According to r2SCAN+rVV10, C12H11BrN2O2 (P-1) has a formation energy per atom of -0.14 eV atom⁻¹.
According to r2SCAN shifted to the HSE06 gap, Li4GdOsO6 (C2) has a refractive index at 589 nm normal to the ab plane of 2.07, a refractive index n along [100] at λ = 589 nm of 2.13 and a refractive index nb at 589 nm of 2.15.
At the r²SCAN level, monoclinic F8 K2 P1 (C2/m, monoclinic) shows a number of 3p electrons per potassium atom in filled states of 6.0, a K 3p-band center vs. VBM (occupied states) of -9.76 eV, a number of 3p electrons per phosphorus atom in filled states of 0.8, a P 3p-band center vs. VBM (occupied states) of -6.47 eV, a number of 2p electrons per fluorine atom in filled states of 5.5 and a F 2p-band center vs. VBM (occupied states) of -2.73 eV.
At the r²SCAN level, the (0001) surface of CeMg2Ni9 (R-3m) (ending in half a plane of Ni over Mg) shows a surface energy σ of 1.90 J m⁻².
According to r2SCAN+rVV10, NaNpSn2Cl8 (P-1) has a convex hull distance ΔE_hull of 73 meV per atom, an atomisation energy per atom of 3.70 eV atom⁻¹, a density ρ of 3.75 g cm⁻³ and a formation energy with SOC of -1.717 eV atom⁻¹.
According to r²SCAN, rhombohedral Fe1 Mg1 Ni1 O6 Ru1 (R3, rhombohedral) has a magnetization M of 0.60 μB/atom.
According to r2SCAN+rVV10, Sr2SiTe2S2 (P21/m) (at 600 K) has a third-order force as a percentage of the second-order force for classical thermal displacements of 26, a four-phonon percentage of the total scattering rate of heat-carrying phonons of 19 and a coherence contribution to lattice thermal conductivity in percent of 25.
At the r2SCAN+U level, tetragonal Fe1 O6 Sb1 Ti1 (P4_2nm, tetragonal) (at 600 K) shows a median mean free path of heat-carrying phonons of 21 nm, a median group velocity of heat-carrying phonons of 4.1 km/s and a median τph (heat carriers) of 4.7 ps.
According to r²SCAN, a (1 1 0)-oriented surface of tetragonal cerium dicarbide (15.7 Å film) has a vacuum work function of 2.48 eV. In the lab, CeC2 (I4/mmm) shows a work function of 2.49 eV.
According to r2SCAN+rVV10, hexagonal Pt2Si3 (0001) grown on cuprite Cu2O (111) (remark: this method failed a lab check: work of separation) has a work per unit area to separate the interface into two free surfaces of 2.23 J m⁻².
According to r²SCAN, the (010) surface of BiTaO4 (Pnna) has a surface energy σ of 0.73 J m⁻².
At the r²SCAN level, tetragonal Ag2 Ba1 F8 (I-4, tetragonal) shows a phonon contribution to the Helmholtz free energy (T = 50 K) of 45 meV per atom, a phonon contribution to the Helmholtz free energy (T = 100 K) of 41 meV per atom, a phonon contribution to the Helmholtz free energy (T = 200 K) of 23 meV per atom, a phonon contribution to the Helmholtz free energy (T = 298 K) of -5 meV per atom, a phonon contribution to the Helmholtz free energy (T = 600 K) of -129 meV per atom and a phonon contribution to the Helmholtz free energy (T = 1000 K) of -351 meV per atom.
At the r2SCAN+rVV10 level, monoclinic N2 O5 S3 (P2_1/c, monoclinic) shows a ⟨V_Bader⟩(N) of 15.7 Å3, a ⟨V_Bader⟩(S) of 7.8 Å3 and a ⟨V_Bader⟩(O) of 16.6 Å3.
At the r²SCAN level, rhombohedral Co3 Ge1 Y2 (R-3m, rhombohedral) shows a D(E) averaged from about 0.4 eV below to about 0.4 eV above EF of 1.050 states/eV per atom and a max. Γ phonon freq. (computed cell) of 278.1 1/cm.
At the r2SCAN+U level, a (11-20)-oriented surface of trigonal Ba1 F6 Mn2 (P-31m, trigonal) (terminated by 2 F over F, from the bulk band edges) shows a conduction band minimum below the vacuum level of 2.17 eV.
According to r2SCAN+U, trigonal Co1 F6 Rb1 Sb1 (P3, trigonal) has a number of 4p electrons per rubidium atom in filled states of 6.0, a Rb 4p-band center vs. VBM (occupied states) of -8.62 eV, a number of 3d electrons per cobalt atom in filled states of 7.1, a Co 3d-band center vs. VBM (occupied states) of -2.38 eV, a number of 5s electrons per antimony atom in filled states of 1.7 and a Sb 5s-band center vs. VBM (occupied states) of -5.90 eV.
According to r2SCAN+rVV10, Bi2SnS4 (C2/m) has a formation energy per atom of -0.39 eV atom⁻¹.
At the HSE06 + SOC level, p-type conduction in monoclinic F6 Ge2 Sn1 (C2/c, monoclinic) shows a thermopower at 900 K for a doping level of 1e+18 cm⁻³ of 756 μV/K, a thermopower at 900 K for a doping level of 1e+19 cm⁻³ of 558 μV/K, a thermopower at 900 K for a doping level of 1e+20 cm⁻³ of 359 μV/K and a thermopower at 900 K for a doping level of 1e+21 cm⁻³ of 160 μV/K.
According to HSE06 + SOC, electrons as charge carriers in tetragonal Bi1 Ga1 O2 S1 (P4mm, tetragonal) has a thermopower at 600 K for a doping level of 1e+18 cm⁻³ of -448 μV/K, a thermopower at 600 K for a doping level of 1e+19 cm⁻³ of -254 μV/K and a thermopower at 600 K for a doping level of 1e+20 cm⁻³ of -100 μV/K.
According to r²SCAN, ZrRh2 (Pnma) has a volume-specific absorption cross-section σ_abs/V of a small sphere in H₂O (400–700 nm) of 11 μm²/μm³ and a volume-specific absorption cross-section σ_abs/V of a small sphere in H₂O (700–1350 nm) of 3.9 μm²/μm³.
According to r2SCAN with HSE06 band edges, N substituting for O in orthorhombic lanthanum scandate (Pnma, orthorhombic) (site 8d at 0.2 0.55 0.7) has a zero-phonon line (ZPL) for electron capture at q = 0 of 3.73 eV.
According to r²SCAN, tetragonal Al1 Ga4 Rh5 (P4/mmm, tetragonal) has a real permittivity ε′ at 633 nm of 4.1 and an imaginary permittivity ε″ at 633 nm of 13.
According to PBEsol, orthorhombic Mg2C3 (magnesium sesquicarbide) (Pnnm, orthorhombic) (at 6 GPa) has a threshold energy for strong absorption (10 per micrometer) of 2.978 eV, a reflectivity R(λ = 589 nm) of 23.98 %, an index of refraction n for 589 nm light of 2.919, an extinction coefficient k at 589 nm of 0.000, an index of refraction n for 193 nm light of 1.699 and an extinction coefficient k at 193 nm of 0.788.
At the r2SCAN+rVV10 level, cubic Ni1 Pd1 Sn1 Zr1 (F-43m, cubic) shows a D(E) averaged from about 0.2 eV below to about 0.2 eV above EF of 0.479 states/eV per atom and an average vF of 4.423 10⁵ m/s.